First-principles data

YTiN₂ (No. 166) by PET-MAD-S 1.6 (machine-learned potential) => unit cell volume (hexagonal axes) 142.1 Å³, number of atoms in the cell 12
NaFeO₆I (No. 149) by LDA+U => unit-cell volume (Z = 1) 106.2 Å³
MgZn₂As₂ (No. 164) by r2SCAN+rVV10 => unit-cell volume (Z = 1) 93.90 Å³
NaTlSe2 (I-4m2) by LDA => unit cell volume (Z = 2) 192.1 Å³, volume per atom 24.02 Å³
InS (No. 225) by r2SCAN+D3(BJ) => cell volume V 176.1 Å³, number of formula units Z 4
Cd₅Hg₃S₇Se (No. 160) by PBE => cell volume (hexagonal axes) 1291 Å³, number of formula units Z 3
CoRh₂F₁₂ (No. 148) by r2SCAN+U+rVV10 => volume of the conventional unit cell (hexagonal axes) 549.9 Å³, number of atoms in the cell 45
MoRh4Pt4 (P1) by r2SCAN => cell volume V (9 atoms) 130.9 Å³, volume per atom 14.54 Å³
LiSr₂LaBe₂(CO₃)₆ (No. 5) by r2SCAN => unit-cell volume (60 atoms) 687.0 Å³
La2Pd5Au12 (R-3m) by r2SCAN => cell volume (hexagonal axes) 1083 Å³, number of formula units Z 3
BaAg(CO₃)₂ (No. 15) by r2SCAN => cell volume 517.2 Å³, number of atoms in the cell 40
InAlO2 (R-3m) by r2SCAN+rVV10 => volume of the conventional unit cell (hexagonal axes) 139.4 Å³, number of atoms in the cell 12
YRh₃C (No. 221) by PBEsol => volume of the unit cell 70.04 Å³, number of atoms in the cell 5, volume per atom 14.01 Å³
Tl2Hg4AlCl9 (P1) by HSEsol => conventional cell volume (Z = 1) 492.2 Å³, volume per atom 30.76 Å³
CuHg₂BS₄ (No. 5) by PBEsol => cell volume V (16 atoms) 300.9 Å³
tetragonal TlSe by AM05 => unit cell volume (16 atoms) 455.5 Å³, volume per atom 28.47 Å³
CuAlSSe (No. 40) by PBEsol => unit-cell volume (Z = 8) 630.0 Å³
Fr₄CoO₃ (No. 2) by r2SCAN+U+rVV10 => unit cell volume 437.1 Å³, number of formula units Z 2
cubic quadruple perovskite PrMn₇O₁₂ by r2SCAN => unit cell volume 412.8 Å³, number of formula units Z 2
ε-Cu3Sn (Pmmn) by PBEsol => cell volume V 111.1 Å³, number of formula units Z 2, volume per atom 13.89 Å³
UAuSn (No. 194) by r2SCAN => volume of the unit cell (Z = 2) 132.3 Å³
TaNbNi₆ (No. 187) by r2SCAN => conventional cell volume 95.84 Å³, number of formula units Z 1
Bi₂SnSe₄ (No. 166) by r2SCANh => volume of the unit cell (hexagonal axes, 21 atoms) 616.1 Å³
LiGe₂N₃ (No. 36) by r2SCAN => cell volume V (Z = 4) 265.4 Å³